| compound | symmetry | system | theory | remark | result |
|---|---|---|---|---|---|
| monoclinic LaCrO4(OH) | P21/c, No. 14 | at 300 K | r2SCAN | - | frequency below which heat is carried (50%) 46 cm-1 |
| orthorhombic HfCuZn | Immm, No. 71 | - | r2SCAN | - | states at the Fermi level 0.70 per eV per atom |
| trigonal YZn2P2 | P-3m1, No. 164 | - | r2SCAN | - | bulk modulus 90 GPa |
| orthorhombic RbYbI3 | Pnma, No. 62 | - | r2SCAN shifted to the HSE06 gap + SOC | - | refractive index at 589 nm (along a) 1.92; refractive index at 589 nm (along b) 2.01; refractive index at 589 nm (along c) 1.90 |
| rhombohedral Hf2TiS6 | R-3, No. 148 | at 2 GPa | HSE06+D3(BJ) | - | calculated band gap 1.11 eV |
| orthorhombic RbUOsO6 | Imma, No. 74 | - | r2SCAN | - | calculated least direct gap 0.59 eV; calculated band gap with spin-orbit coupling 0.34 eV |
| P-6m2 WN(0001) on P-3m1 Ag2BaS2(0001) | - | - | r2SCAN+rVV10 | this method failed a lab check: work of separation | work of separation 2.37 J/m² |
| a-Al-Hf-Zr-O (cation ratio Al:Hf:Zr = 35:35:30) | - | - | r2SCAN+rVV10 | a learned potential made the glass | density 6.33 g/cm³ |
| Sb(0001) on CeO2(110) (fluorite structure) | - | - | r2SCAN+rVV10 with HSE06 band edges | - | electron barrier 1.77 eV |
| orthorhombic Pd2InSn2 | Pmmn, No. 59 | - | r2SCAN | - | interband ε2 (3 eV) 9.8; interband ε2 (5 eV) 7.6 |
| BaCaNi | P21/m | +2% uniaxial strain along [100], other dimensions held | SevenNet-0 (machine-learned potential) | doubtful: it relaxed to a cell whose proportions differ from the given one's by over 8%; without LO-TO splitting | top optical phonon 174 cm-1 |
| Ba2UO5 | Pnma | - | r2SCAN+U | - | net moment 0.00 μB/atom |